Task: estimate the r²SCAN+U result for the (0001) surface of CaCo(CO3)2 [R-3] (ending in half a plane of Co over CO3).
Answer: surface energy γ 0.86 J/m²

Q: What does r2SCAN give for BaNH₁₁B₂ [Pnma]?
A: The electron band mass is 2.10 m₀.

Task: estimate the r²SCAN+rVV10 (on a learned potential's structures, which DFT didn't relax again where its forces were small, with any size correction from that potential's own relaxations) result for PtSbI [P-1] (ion: I, by: vacancy, directions: 1).
Answer: diffusion barrier of iodine vacancies along the easiest route 0.77 eV

Task: estimate the r²SCAN with HSE06 band edges result for phosphorus at the nitrogen position in B1 AlN (at the defect's most favorable μ limit).
Answer: formation energy in the 0 charge state with the Fermi level at the valence band maximum 5.63 eV, formation energy in the -1 charge state with the Fermi level at the valence band maximum 11.74 eV and formation energy in the -2 charge state with the Fermi level at the valence band maximum 18.17 eV

Q: What does r²SCAN+rVV10 give for SnRb₂As₂O₆ [P3̄m1]?
A: The E_form is -1.74 eV atom⁻¹.

Q: What does r²SCAN+rVV10 with HSE06 band edges give for the P3̄1m BaSb₂O₆(112̄0)/P4̄m2 AlInAs₂(001) [zincblende (100)] interface?
A: The Ev(BaSb₂O₆) - Ev(AlInAs₂) is -3.58 eV and the Ec(BaSb₂O₆) - Ec(AlInAs₂) is -0.11 eV.

Q: What does r²SCAN+rVV10 give for Np₃O₈F₂ [P1̄]?
A: The effective mass of electrons at an angle of 5° to [11̄0] is 4.4 m₀ and the effective mass of electrons at an angle of 6° to [110] is 15 m₀.

Task: estimate the r²SCAN with HSE06 band edges result for nitrogen at the sulfur position in In₂ZnCu₂S₅ [Cm] (Wyckoff site 2a, (x, y, z) = (0.3, 0, 0.53), atomic chemical potentials minimizing the defect formation energy).
Answer: formation energy in the 0 charge state with the Fermi level at the valence band maximum 2.42 eV and formation energy in the -1 charge state with the Fermi level at the valence band maximum 2.51 eV